DFT results

CuAu-ordered InGaSb<sub>2</sub> (P-4m2); PBEsol; unit cell volume (4 atoms): 126.2 Å³
rocksalt magnesium selenide; PBE; unit cell volume: 166.7 Å³; number of formula units Z: 4